Computed values

| formula | space group | method | result |
|---|---|---|---|
| La4RhCu3 | Pmm2 | r²SCAN | ΔE_hull 33 meV atom⁻¹; cohesive energy (E_coh) 4.42 eV per atom; density of states at the Fermi energy 0.80 per eV per atom; Sommerfeld parameter γ from the bare DOS at EF 15.12 mJ/(mol K²); ρ_calc 7.12 g/cc |
| La2 Ni1 Sb1 | Pnma, no. 62 | r2SCAN+rVV10 | ΔE_hull 0.0 meV atom⁻¹; cohesive energy (E_coh) 4.95 eV per atom; density of states at the Fermi energy 0.29 per eV per atom; Sommerfeld parameter γ from the bare DOS at EF 2.72 mJ/(mol K²); ρ_calc 6.90 g/cc; spin-orbit-corrected formation energy per atom -0.915 eV per atom |
| Ac1 Eu1 S2 | P4/mmm, no. 123 | r2SCAN+rVV10 | ΔE_hull 12 meV atom⁻¹; cohesive energy (E_coh) 5.50 eV per atom; density of states at the Fermi energy 0.31 per eV per atom; Sommerfeld parameter γ from the bare DOS at EF 2.96 mJ/(mol K²); ρ_calc 6.89 g/cc; spin-orbit-corrected formation energy per atom -2.396 eV per atom |
| Ca1 La1 Pd1 Sn2 | C2/m, no. 12 | r²SCAN | ΔE_hull 0.0 meV atom⁻¹; cohesive energy (E_coh) 4.23 eV per atom; density of states at the Fermi energy 0.43 per eV per atom; Sommerfeld parameter γ from the bare DOS at EF 5.10 mJ/(mol K²); ρ_calc 6.46 g/cc; spin-orbit-corrected formation energy per atom -0.903 eV per atom |